First-principles data

DFT (r2SCAN) predicts that the Lu-Zr compound Lu<sub>3</sub>Zr (Pm-3m) (on the lattice of Sc3Zr) has a min. optical phonon freq. at Γ (imag. as negative) of 111.3 1/cm, an EPC constant λ of 0.710 and an electron MFP at 300 K of 2.329 nm.
DFT (r2SCAN) predicts that Y2Pt5Cu5 (Pmmm) has a plasma energy of 4.12 eV, a square root of the mean-square Fermi velocity of 5.24 ×10⁵ m/s, a ρ<sub>0</sub> × λ of 16.0 ×10⁻¹⁶ Ω m², a plasma frequency along the direction where it is lowest of 3.50 eV, a largest principal plasma frequency of 5.11 eV and a resistivity–mean free path product along the best axis of 11.1 ×10⁻¹⁶ Ω m².